Formula & Space group & Theory & Remark & Formation energy of the most stable exchange antisite pair [eV] \\
\hline
AlGe & No. 2 & r²SCAN & - & 0.82 \\
YCuTe2 & P2/m & r2SCAN+rVV10 & another defect is cheaper & 1.90 \\
AuGaO$_{2}$ & No. 131 & r²SCAN & - & 3.56 \\
LaMgSi & No. 139 & r²SCAN & - & 2.33 \\